{"formula": "TaSi2/GaSb(001) Schottky junction", "xc": "r²SCAN with HSE06 band edges", "remark": "this method failed a lab check: a barrier's change between two contacts on one III–V crystal; this method failed a lab check: a barrier's change between two nitrides or other such compounds on Si or Ge", "n-type Schottky barrier height [eV]": 0.45, "p-type Schottky barrier height [eV]": 0.09}
{"formula": "VCoNiAl", "sg": "F-43m", "xc": "r2SCAN", "L* (CIELAB colour)": 79, "a* value": -4, "b* value": 4, "CIELAB chroma": 6}
{"formula": "C7H6N4Se3", "sg": "P-1", "case": "on the lattice of C7H6N4S3", "xc": "GW (G0W0 from PBEsol)", "calculated direct band gap [eV]": 2.933}
{"formula": "GaPtDy", "sg": "Pnma", "xc": "r2SCAN", "room-temperature resistivity [μΩ cm]": 35.0}
{"formula": "ordered Cd0.2Zn0.8O", "sg": "I-4m2", "case": "conduction electrons", "xc": "r²SCAN + spin-orbit coupling", "remark": "The undoped crystal's own electrons and holes change the coefficient by 10 μV/K or more up to 10¹⁸ per cm³ at 900 K, and the second set's often at heavier doping and lower temperature too. Those values hang on the gap, and on giving electrons and holes the same relaxation time. r2SCAN usually makes a gap too narrow. HSE06 gives these bands a gap of 1.88 eV", "thermoelectric power (TEP) at room temperature with doping of 1e+18 per cubic centimetre [uV/K]": -255, "thermoelectric power (TEP) at room temperature with doping of 1e+19 per cubic centimetre [uV/K]": -97, "thermoelectric power (TEP) at room temperature with doping of 1e+20 per cubic centimetre [uV/K]": -29}
{"formula": "InRu4Sb12", "sg": "Im-3", "xc": "r2SCAN", "ruthenium 4d occupation number per atom": 7.6, "centroid of the occupied Ru 4d PDOS (E_F = 0) [eV]": -1.70, "indium 5s occupation number per atom": 1.8, "centroid of the occupied In 5s PDOS (E_F = 0) [eV]": -3.54, "indium 5p occupation number per atom": 1.2, "antimony 5s occupation number per atom": 1.7}
{"formula": "Pa2BaS6", "sg": "P-31m", "xc": "r²SCAN+rVV10", "CBM effective mass [m0]": 8.10}
{"formula": "CmFeC2", "sg": "Amm2", "xc": "r2SCAN", "calculated band gap E_g [eV]": 0.00}
{"formula": "VMgTlBr6", "sg": "C2", "xc": "r²SCAN + spin-orbit coupling", "V orbital moment for magnetization along the b axis [Bohr magnetons]": -0.026}
{"formula": "MnGdCsSe3", "sg": "Cmcm", "xc": "r²SCAN+rVV10", "m*_h,b [m0]": 3.1, "hole effective mass along [100] [m0]": 4.1, "m_h* along c [m0]": 4.6}
{"formula": "Sn3Co2Te3(01-12) slab", "sg": "R-3", "case": "terminated by Te over Sn3Te2, from the bulk band edges", "xc": "r2SCAN", "surface electron affinity [eV]": 4.02}
{"formula": "ZnMnSrAs", "sg": "P4/nmm", "xc": "PBEsol", "magnetization M [μB per atom]": 0.42}
{"formula": "C26H32Cl2N4NiO2", "sg": "P-1", "xc": "r²SCAN+rVV10", "V_zz(Ni) [×10²¹ V/m²]": 4.49, "asymmetry parameter of the electric field gradient at Ni": 0.90, "absolute value of the nuclear quadrupole coupling constant of nickel [MHz]": 17.6, "highest Ni NQR frequency [MHz]": 9.93, "V_zz(O) [×10²¹ V/m²]": -13.0, "asymmetry parameter of the electric field gradient at O": 0.68}
{"formula": "Pd2CoTe6", "sg": "C2/m", "xc": "r²SCAN+rVV10", "ε″ (interband, 0.5 eV)": 66, "ε″ (interband, 0.75 eV)": 56, "ε″ (interband, 1 eV)": 47, "ε″ (interband, 1.25 eV)": 37, "ε″ (interband, 1.5 eV)": 32, "ε″ (interband, 2 eV)": 23}
{"formula": "defect chalcopyrite In2CdTe4", "xc": "r²SCAN+rVV10", "frequency of the highest phonon mode [cm-1]": 185, "maximum ω_LO(Γ) [cm-1]": 185, "average phonon wavenumber [cm-1]": 105, "equivalent Debye temperature for the first phonon frequency moment [K]": 201, "largest gap in the vibrational density of states (VDOS) [cm-1]": 11, "phonon zero-point energy E_ZP [meV atom⁻¹]": 19.5}
{"formula": "Bi3PdMg6", "sg": "P21/m", "xc": "r²SCAN+rVV10", "palladium 4d density of states at the Fermi energy per eV per palladium atom": 0.033, "bismuth 6s density of states at the Fermi energy per eV per bismuth atom": 0.007, "bismuth 6p density of states at the Fermi energy per eV per bismuth atom": 0.34}
{"formula": "Lu2CBi", "sg": "P63/mmc", "xc": "r2SCAN", "bulk elastic modulus [GPa]": 92}
{"formula": "CuNiO2", "sg": "P63/mmc", "xc": "r²SCAN+U", "ε″ (interband, 0.5 eV)": 26, "ε″ (interband, 0.75 eV)": 4.9, "ε″ (interband, 1 eV)": 4.2, "ε″ (interband, 1.25 eV)": 5.2, "ε″ (interband, 1.5 eV)": 4.0, "ε″ (interband, 2 eV)": 4.6}
{"formula": "FeB-type MnB", "xc": "r2SCAN", "E_form [eV atom⁻¹]": -0.47, "lab value": "formation enthalpy = -75.31 kJ/mol (298 K)"}
{"formula": "Bi2GeS4", "sg": "R-3m", "case": "sulfur vacancy defect, Wyckoff 6c, x = 0, y = 0, z = 0.13", "xc": "HSE06", "remark": "further charges may be stable; By its imaginary polar vibration the perfect crystal would distort at 0 K, and these numbers are for the undistorted form", "E(2+/0) - E_VBM [eV]": 1.20, "E_CBM - E(2+/0) [eV]": 0.02}
{"formula": "CdSiN2", "sg": "I-42d", "xc": "r2SCAN", "hydrostatic pressure coefficient of the energy gap [meV/GPa]": 30.3, "calculated band-gap deformation potential dE_g/d ln V [eV]": -5.81, "calculated derivative of the smallest direct gap with respect to ln V [eV]": -5.43, "incompressibility K [GPa]": 192}
{"formula": "Eu4OBr6", "sg": "P63mc", "case": "migration of the europium vacancy, ion charge: 2, path: the easiest that leads in all three directions", "xc": "r²SCAN+rVV10 on a learned potential's paths", "energy barrier for 3D migration [eV]": 1.86}
{"formula": "antifluorite Na2O", "xc": "HSE06", "calculated E_g^dir [eV]": 3.50, "calculated band gap with SOC [eV]": 3.50}
{"formula": "Sc4GeTe2Se", "sg": "P2/m", "xc": "r2SCAN", "bulk elastic modulus [GPa]": 74}